Computed values

RbTaP$_{2}$O$_{8}$ (P-3, no. 147) / r²SCAN+SOC / valence-band spin splitting 0.00 meV / spin-splitting coefficient α$_{VB}$ 0.00 eV Å / magnitude of the conduction-band spin splitting 0.00 meV / spin-splitting parameter α of the conduction band 0.00 eV Å
AlIrTiMg (F-43m, no. 216), T/K = 300 / r2SCAN / median mean free path Λ of thermal energy carriers 40 nm / median group velocity of heat-carrying phonons 2.9 km/s / median τ$_{ph}$ (heat carriers) 15 ps
NpTeO$_{5}$, isolated sheet / HISS / magnetic moment per atom 0.14 μB per atom
PtSeS (P3m1), at 300 K / r²SCAN+rVV10 / a-axis lattice thermal conductivity of a single 100 nm grain 32 W/(m K) / lattice thermal conductivity κ$_{L}$ of an individual 100 nm crystallite along the b axis 32 W/(m K) / phonon thermal conductivity in the c direction inside one 100 nm grain 1.6 W/(m K)
AgTiSc (Cmcm, no. 63) / r2SCAN / unscreened Drude plasma frequency ħω_p 3.05 eV / smallest principal value of unscreened ħω_p 2.07 eV / energy of the lowest-lying plasmon 12.14 eV / Q$_{LSP}$ (−ε′/ε″) at 633 nm 0.15 / total solar absorptance of an opaque surface 40 % / daylight transmittance of a 10 nm film 24 %
GaCrVC (P-3m1, no. 164) / r2SCAN / bulk elastic modulus 199 GPa
AgCuPO4 (Pbca), (001) surface, ending in Ag over O / r2SCAN / mean tensile surface stress (τ$_{11}$ + τ$_{22}$)/2 0.7 N/m
Sn3Se2S4 (P-1), sheet, 1 layer / r²SCAN+D3(BJ) (remark: doubtful) / effective mass of electrons 0.36 m₀
ordered Mg$_{0.5}$Zn$_{0.5}$O (Pmn2$_{1}$, no. 31), ε$_{biax}$ = -0.8% in the (001) plane / MACE-MPA-0 (machine-learned potential) / strain energy per atom 0.698 meV per atom / ⟨σ$_{∥}$⟩ (tension positive) -1.080 GPa
cubic Sc2O3 (Ia-3), vacancy of Sc next to interstitial H / HSE06 / metastable transition level ε(0/-) measured from the VBM 1.51 eV / metastable transition level ε(0/-) measured down from the CBM 4.19 eV / metastable transition level ε(-/2-) measured from the VBM 1.48 eV / metastable transition level ε(-/2-) measured down from the CBM 4.21 eV / metastable transition level ε(3-/4-) measured from the VBM 4.27 eV / metastable transition level ε(3-/4-) measured down from the CBM 1.43 eV
SnMgPb$_{3}$Se$_{5}$ (R-3m, no. 166), R-3m-type order, 33% pairs of dissimilar atoms / PET-OMat-S (machine-learned potential) / bulk elastic modulus 47 GPa
antifluorite potassium telluride, wavelength: 850, thickness: 1500, diameter: 20, bias: 2, gap: HSE06, bands: hse06 / AMSET (on HSE06's bands) / electron drift mobility in the photodiode 32.4 cm²/(V s) / μ$_{p}$ in the photodiode 0.4 cm²/(V s)